{"formula": "Pd12Cu3In", "sg": "#123", "xc": "r2SCAN", "absorptive part of the interband relative permittivity at 3 eV": 9.3, "absorptive part of the interband relative permittivity at 5 eV": 6.1}
{"formula": "Ag6Al5", "sg": "#2", "xc": "r2SCAN", "absorptive part of the interband relative permittivity at 0.5 eV": 125, "absorptive part of the interband relative permittivity at 0.75 eV": 81, "absorptive part of the interband relative permittivity at 1 eV": 54, "absorptive part of the interband relative permittivity at 1.25 eV": 38, "absorptive part of the interband relative permittivity at 1.5 eV": 27, "absorptive part of the interband relative permittivity at 2 eV": 18}
{"formula": "Sc7Ru3", "sg": "#12", "xc": "r2SCAN", "absorptive part of the interband relative permittivity at 3 eV": 17, "absorptive part of the interband relative permittivity at 5 eV": 8.9}
{"formula": "Ag2CuTeSe4", "sg": "#82", "xc": "r2SCAN+rVV10", "absorptive part of the interband relative permittivity at 0.5 eV": 10, "absorptive part of the interband relative permittivity at 0.75 eV": 5.1, "absorptive part of the interband relative permittivity at 1 eV": 6.8, "absorptive part of the interband relative permittivity at 1.25 eV": 7.1, "absorptive part of the interband relative permittivity at 1.5 eV": 18, "absorptive part of the interband relative permittivity at 2 eV": 12}
{"formula": "LaPd2Ge2", "sg": "I4/mmm", "xc": "r2SCAN", "absorptive part of the interband relative permittivity at 0.5 eV": 43, "absorptive part of the interband relative permittivity at 0.75 eV": 31, "absorptive part of the interband relative permittivity at 1 eV": 20, "absorptive part of the interband relative permittivity at 1.25 eV": 13, "absorptive part of the interband relative permittivity at 1.5 eV": 12, "absorptive part of the interband relative permittivity at 2 eV": 7.5}
{"formula": "Y3RhIr2InSn2", "sg": "#38", "xc": "r2SCAN", "absorptive part of the interband relative permittivity at 3 eV": 14, "absorptive part of the interband relative permittivity at 5 eV": 9.5}
{"formula": "ScZrRhCu", "sg": "#216", "xc": "r2SCAN", "absorptive part of the interband relative permittivity at 0.5 eV": 98, "absorptive part of the interband relative permittivity at 0.75 eV": 62, "absorptive part of the interband relative permittivity at 1 eV": 31, "absorptive part of the interband relative permittivity at 1.25 eV": 15, "absorptive part of the interband relative permittivity at 1.5 eV": 11, "absorptive part of the interband relative permittivity at 2 eV": 11}
{"formula": "Ni8As2P", "sg": "#71", "xc": "r2SCAN", "absorptive part of the interband relative permittivity at 0.5 eV": 82, "absorptive part of the interband relative permittivity at 0.75 eV": 56, "absorptive part of the interband relative permittivity at 1 eV": 49, "absorptive part of the interband relative permittivity at 1.25 eV": 37, "absorptive part of the interband relative permittivity at 1.5 eV": 29, "absorptive part of the interband relative permittivity at 2 eV": 18}
{"formula": "RaAg6Se4", "sg": "I4/mmm", "xc": "r2SCAN", "absorptive part of the interband relative permittivity at 0.5 eV": 3.9, "absorptive part of the interband relative permittivity at 0.75 eV": 3.8, "absorptive part of the interband relative permittivity at 1 eV": 3.5, "absorptive part of the interband relative permittivity at 1.25 eV": 4.7, "absorptive part of the interband relative permittivity at 1.5 eV": 3.7, "absorptive part of the interband relative permittivity at 2 eV": 6.0}
{"formula": "ScTi2W", "sg": "#123", "xc": "r2SCAN", "absorptive part of the interband relative permittivity at 3 eV": 15, "absorptive part of the interband relative permittivity at 5 eV": 10}
{"formula": "Na2ZnSn3", "sg": "#8", "xc": "r2SCAN", "absorptive part of the interband relative permittivity at 0.5 eV": 25, "absorptive part of the interband relative permittivity at 0.75 eV": 18, "absorptive part of the interband relative permittivity at 1 eV": 21, "absorptive part of the interband relative permittivity at 1.25 eV": 22, "absorptive part of the interband relative permittivity at 1.5 eV": 24, "absorptive part of the interband relative permittivity at 2 eV": 24}
{"formula": "Hf2ZrNi", "sg": "#123", "xc": "r2SCAN", "absorptive part of the interband relative permittivity at 0.5 eV": 88, "absorptive part of the interband relative permittivity at 0.75 eV": 74, "absorptive part of the interband relative permittivity at 1 eV": 50, "absorptive part of the interband relative permittivity at 1.25 eV": 40, "absorptive part of the interband relative permittivity at 1.5 eV": 34, "absorptive part of the interband relative permittivity at 2 eV": 21}
{"formula": "La2Pd3Al5", "sg": "Ibam", "xc": "r2SCAN", "absorptive part of the interband relative permittivity at 0.5 eV": 83, "absorptive part of the interband relative permittivity at 0.75 eV": 61, "absorptive part of the interband relative permittivity at 1 eV": 41, "absorptive part of the interband relative permittivity at 1.25 eV": 26, "absorptive part of the interband relative permittivity at 1.5 eV": 21, "absorptive part of the interband relative permittivity at 2 eV": 14}
{"formula": "Y4Bi3Te", "sg": "#139", "xc": "r2SCAN+rVV10", "absorptive part of the interband relative permittivity at 0.5 eV": 3.7, "absorptive part of the interband relative permittivity at 0.75 eV": 1.1, "absorptive part of the interband relative permittivity at 1 eV": 2.8, "absorptive part of the interband relative permittivity at 1.25 eV": 5.8, "absorptive part of the interband relative permittivity at 1.5 eV": 7.0, "absorptive part of the interband relative permittivity at 2 eV": 9.7}
{"formula": "Ti4Sn2C", "sg": "#139", "xc": "r2SCAN", "absorptive part of the interband relative permittivity at 0.5 eV": 50, "absorptive part of the interband relative permittivity at 0.75 eV": 42, "absorptive part of the interband relative permittivity at 1 eV": 29, "absorptive part of the interband relative permittivity at 1.25 eV": 20, "absorptive part of the interband relative permittivity at 1.5 eV": 19, "absorptive part of the interband relative permittivity at 2 eV": 17}
{"formula": "Ca5AgSn4", "sg": "P4/mmm", "xc": "r2SCAN", "absorptive part of the interband relative permittivity at 3 eV": 8.5, "absorptive part of the interband relative permittivity at 5 eV": 5.8}
{"formula": "Sr2Sc2Bi2As", "sg": "#139", "xc": "r2SCAN+rVV10", "absorptive part of the interband relative permittivity at 0.5 eV": 14, "absorptive part of the interband relative permittivity at 0.75 eV": 7.5, "absorptive part of the interband relative permittivity at 1 eV": 6.7, "absorptive part of the interband relative permittivity at 1.25 eV": 8.1, "absorptive part of the interband relative permittivity at 1.5 eV": 8.1, "absorptive part of the interband relative permittivity at 2 eV": 11}
{"formula": "BaAg2AuZn", "sg": "#44", "xc": "r2SCAN", "absorptive part of the interband relative permittivity at 3 eV": 4.7, "absorptive part of the interband relative permittivity at 5 eV": 4.3}
{"formula": "Zr2IrSi2", "sg": "#12", "xc": "r2SCAN", "absorptive part of the interband relative permittivity at 3 eV": 15, "absorptive part of the interband relative permittivity at 5 eV": 10}
{"formula": "La3Ru", "sg": "#62", "xc": "r2SCAN", "absorptive part of the interband relative permittivity at 3 eV": 13, "absorptive part of the interband relative permittivity at 5 eV": 5.7}
{"formula": "La3RhC4", "sg": "#12", "xc": "r2SCAN", "absorptive part of the interband relative permittivity at 3 eV": 8.4, "absorptive part of the interband relative permittivity at 5 eV": 6.4}
{"formula": "CoGa3", "sg": "#136", "xc": "r2SCAN", "absorptive part of the interband relative permittivity at 3 eV": 24, "absorptive part of the interband relative permittivity at 5 eV": 12}
{"formula": "Pd8Te2Se", "sg": "#12", "xc": "r2SCAN", "absorptive part of the interband relative permittivity at 3 eV": 12, "absorptive part of the interband relative permittivity at 5 eV": 5.0}
{"formula": "La2Ru2GaSn", "sg": "Cm", "xc": "r2SCAN", "absorptive part of the interband relative permittivity at 3 eV": 13, "absorptive part of the interband relative permittivity at 5 eV": 9.3}